Simulation summary

At the DFT (r2SCAN) level, monoclinic double perovskite HfMgLa2O6 (T = 300 K) shows a lattice thermal conductivity of 4.0 W/(m K), an isotopically pure lattice thermal conductivity of 4.0 W/(m K), a lattice thermal conductivity in 100 nm grains of 2.6 W/(m K), a lattice thermal diffusivity of 1.6 mm²/s, an isochoric heat capacity of 2.56 MJ/(m³ K) and a heat capacity weighted anharmonic linewidth percent of frequency of 2.7. At the DFT (r2SCAN) level, FeSbSe (P21/c) (T = 600 K) shows a lattice thermal conductivity (a) of 7.8 W/(m K), a lattice thermal conductivity (b) of 7.3 W/(m K) and a lattice thermal conductivity (c) of 7.9 W/(m K). According to DFT (r2SCAN), HgBaO2 (R-3m) (T = 300 K) has a lattice thermal conductivity of 7.3 W/(m K), an isotopically pure lattice thermal conductivity of 7.3 W/(m K), a lattice thermal conductivity in 100 nm grains of 4.2 W/(m K), a lattice thermal diffusivity of 4.8 mm²/s, an isochoric heat capacity of 1.52 MJ/(m³ K) and a heat capacity weighted anharmonic linewidth percent of frequency of 3.5. According to r²SCAN+rVV10, BaSn2S5 (Pccn) (at 600 K) has a lattice thermal conductivity (a) of 1.4 W/(m K), a lattice thermal conductivity (b) of 0.92 W/(m K) and a lattice thermal conductivity (c) of 0.50 W/(m K). According to r²SCAN+rVV10, Sr4BiAsO (I4mm) (at 300 K) has a lattice thermal conductivity (a) of 2.1 W/(m K), a lattice thermal conductivity (b) of 2.1 W/(m K) and a lattice thermal conductivity (c) of 1.5 W/(m K). According to r²SCAN+rVV10, Ba6Te3Se2S (C2/m) (T = 300 K) has a lattice thermal conductivity of 3.9 W/(m K), an isotopically pure lattice thermal conductivity of 4.0 W/(m K), a lattice thermal conductivity in 100 nm grains of 2.6 W/(m K), a lattice thermal diffusivity of 3.7 mm²/s, an isochoric heat capacity of 1.05 MJ/(m³ K) and a heat capacity weighted anharmonic linewidth percent of frequency of 1.5. According to DFT (r2SCAN), RuBaSbO6 (P312) (T = 600 K) has a lattice thermal conductivity (a) of 3.9 W/(m K), a lattice thermal conductivity (b) of 3.9 W/(m K) and a lattice thermal conductivity (c) of 1.8 W/(m K). According to r²SCAN+rVV10, Cu2CrS4 (I-42m) (at 300 K) has a lattice thermal conductivity (a) of 12 W/(m K), a lattice thermal conductivity (b) of 12 W/(m K) and a lattice thermal conductivity (c) of 2.0 W/(m K). According to DFT (r2SCAN), TlP5 (Pmc21) (at 300 K) has a lattice thermal conductivity (a) of 1.9 W/(m K), a lattice thermal conductivity (b) of 0.21 W/(m K) and a lattice thermal conductivity (c) of 0.42 W/(m K). At the DFT (r2SCAN) level, BaCa(CO3)2 (P21/m) (at 300 K) shows a lattice thermal conductivity (c) of 1.1 W/(m K). According to DFT (r2SCAN), SrZnOS (P63mc) (at 300 K) has a lattice thermal conductivity of 5.8 W/(m K), an isotopically pure lattice thermal conductivity of 5.9 W/(m K), a lattice thermal conductivity in 100 nm grains of 3.8 W/(m K), a lattice thermal diffusivity of 3.0 mm²/s, an isochoric heat capacity of 1.91 MJ/(m³ K) and a heat capacity weighted anharmonic linewidth percent of frequency of 1.9. According to DFT (r2SCAN), SrLi2SiO4 (P3121) (T = 300 K) has a lattice thermal conductivity of 3.9 W/(m K), an isotopically pure lattice thermal conductivity of 3.9 W/(m K), a lattice thermal conductivity in 100 nm grains of 2.9 W/(m K), a lattice thermal diffusivity of 1.5 mm²/s, an isochoric heat capacity of 2.57 MJ/(m³ K) and a heat capacity weighted anharmonic linewidth percent of frequency of 1.9.